DFT results

RbCuCl2 [R-3m, rhombohedral] | r2SCAN+rVV10 | distance to the next valence band: 0.00 eV
TaVIr2Ge2 [Pm, monoclinic] | r²SCAN | distance to the next valence band: 0.01 eV